Calculated properties

Calculations on Si2CGe in R3m with DFT-PBEsol yield a unit cell volume (hexagonal axes) of 188.4 Å³ and a number of formula units Z of 3. With DFT-PBEsol, we obtain for cubic GeSe a unit cell volume (8 atoms) of 171.4 Å³. With DFT-PBEsol, we obtain for SnSiS in P4/nmm a unit cell volume (6 atoms) of 119.6 Å³ and a volume per atom of 19.94 Å³. Calculations on Pt3YGe in P4mm with DFT-r2SCAN yield a unit cell volume of 93.20 Å³, a number of atoms in the cell of 5 and a volume per atom of 18.64 Å³. Calculations on Zn4Se5O3 in P-43m with mBEEF yield a unit cell volume of 203.0 Å³, a number of atoms in the cell of 12 and a volume per atom of 16.92 Å³. With PBE+U, we obtain for CrHgMgF6 in P42nm a unit cell volume of 250.9 Å³ and a number of atoms in the cell of 18. With DFT-PBE, we obtain for ZnCaAsI in Pmm2 a unit cell volume (Z = 1) of 145.7 Å³. With r²SCAN+rVV10, we obtain for La3PbSb4Se4S8 in P1 a unit cell volume of 512.4 Å³ and a number of atoms in the cell of 20. Calculations on Ti2MgSrO6 in I4mm with DFT-r2SCAN yield a unit cell volume of 253.5 Å³, a number of formula units Z of 2 and a volume per atom of 12.67 Å³. Calculations on Mg2CaSb2 in P-3m1 with DFT-r2SCAN yield a unit cell volume of 142.3 Å³ and a number of formula units Z of 1. Calculations on CsCrSnCl6 in F-43m with r²SCAN+U yield a unit cell volume of 1094 Å³, a number of formula units Z of 4 and a volume per atom of 30.38 Å³. Calculations on cuprite (Cu2O) with PBEsol+D3 yield a unit cell volume (Z = 2) of 74.68 Å³. With rev-vdW-DF2, we obtain for Zn2SnCuO4 in Imm2 a unit cell volume (16 atoms) of 252.7 Å³ and a volume per atom of 15.80 Å³. With PBEsol+D3(BJ), we obtain for orthorhombic BaI2 a unit cell volume (Z = 4) of 462.4 Å³ and a volume per atom of 38.53 Å³. With DFT-HSE06, we obtain for ordered In0.5Al0.5O in R-3m a unit cell volume (hexagonal axes) of 139.9 Å³ and a number of atoms in the cell of 12. Calculations on Al8TiTa in P2/m with EAM (force field) (remark: doubtful: it relaxed to a cell whose proportions differ from the given one's by over 8%) yield a unit cell volume of 169.2 Å³ and a number of formula units Z of 1. With SevenNet-l3i5 (machine-learned potential), we obtain for TiY3N in Pm-3m a unit cell volume of 113.2 Å³, a number of atoms in the cell of 5 and a volume per atom of 22.63 Å³. With DFT-r2SCAN, we obtain for ZrLa2CaO6 in R3 a unit cell volume (hexagonal axes) of 451.0 Å³ and a number of formula units Z of 3. With DFT-PBE, we obtain for Al12Zr3Sc in P4mm a unit cell volume of 280.0 Å³ and a number of atoms in the cell of 16. With PET-OMat-S (machine-learned potential), we obtain for CsCl-type ZnY a unit cell volume of 45.84 Å³, a number of formula units Z of 1 and a volume per atom of 22.92 Å³. With DFT-PBEsol, we obtain for Ti3MnS6 in R-3 a unit cell volume (hexagonal axes) of 486.6 Å³ and a number of atoms in the cell of 30. With DFT-PBE, we obtain for Zn5Cd3S5Se3 in Cm a unit cell volume of 753.4 Å³ and a number of formula units Z of 2. With DFT-PBEsol, we obtain for Al3Rh4Mg in Cmmm a unit cell volume of 214.5 Å³ and a number of formula units Z of 2. Calculations on ZrS2 in Fd-3m with DFT-PBEsol yield a unit cell volume (Z = 16) of 1087 Å³. With DFT-PBE, we obtain for SrKN in P42/mmc a unit cell volume (Z = 2) of 164.3 Å³. Calculations on wurtzite GaN in P63mc with PBE+D3(BJ) yield a unit cell volume of 47.80 Å³, a number of atoms in the cell of 4 and a volume per atom of 11.95 Å³. Calculations on LiNa2Sb in P63/mmc with r²SCAN+rVV10 yield a unit cell volume of 203.3 Å³ and a number of formula units Z of 2. With r²SCAN+rVV10, we obtain for Cs2O2Br in C2/m a unit cell volume of 325.8 Å³, a number of atoms in the cell of 10 and a volume per atom of 32.58 Å³. Calculations on MgRhZn4 in F-43m with DFT-r2SCAN yield a unit cell volume of 340.3 Å³ and a number of atoms in the cell of 24. With r²SCAN+U+rVV10, we obtain for NH4Ti(C2O4)2·2H2O in P6422 a unit cell volume of 745.2 Å³, a number of formula units Z of 3 and a volume per atom of 10.35 Å³. With HSEsol, we obtain for SnAlPO6 in P312 a unit cell volume (9 atoms) of 80.73 Å³. With DFT-r2SCAN, we obtain for In4PSb3 in R3m a unit cell volume (hexagonal axes) of 786.4 Å³, a number of formula units Z of 3 and a volume per atom of 32.77 Å³.